We ran r2SCAN+SOC on conduction electrons in ordered Mg0.5Zn0.5S (Pmc2_1) and found that its (PF/τ)_max (300 K) is 2.0 ×10¹⁰ W/(m K² s), its (PF/τ)_max (600 K) is 5.6 ×10¹⁰ W/(m K² s) and its (PF/τ)_max (900 K) is 10 ×10¹⁰ W/(m K² s).
We ran HSE06+SOC on conduction electrons in Cu2CdGeSe4 (Pc) and found that its maximum power factor per unit relaxation time (PF/τ) for Seebeck magnitudes ≥ 100 μV/K at room temperature is 1.2 ×10¹⁰ W/(m K² s) and its maximum power factor per unit relaxation time (PF/τ) for Seebeck magnitudes ≥ 100 μV/K at 600 K is 3.4 ×10¹⁰ W/(m K² s).
We ran HSE06+SOC on positive charge carriers (holes) in norsethite BaMg(CO3)2 (R-3c) and found that its (PF/τ)_max (300 K) is 7.3 ×10¹⁰ W/(m K² s), its (PF/τ)_max (600 K) is 18 ×10¹⁰ W/(m K² s) and its (PF/τ)_max (900 K) is 27 ×10¹⁰ W/(m K² s).
When conduction electrons in AgAsO3 (C2/m) is calculated with r2SCAN+SOC (remark: The undoped crystal's own electrons and holes change the coefficient by 10 μV/K or more up to 10¹⁸ per cm³ at 900 K, and the second set's often at heavier doping and lower temperature too. Those values hang on the gap, and on giving electrons and holes the same relaxation time. r2SCAN usually makes a gap too narrow. HSE06 gives these bands a gap of 1.97 eV), the (PF/τ)_max (300 K) is 2.2 ×10¹⁰ W/(m K² s), the (PF/τ)_max (600 K) is 6.1 ×10¹⁰ W/(m K² s) and the (PF/τ)_max (900 K) is 11 ×10¹⁰ W/(m K² s).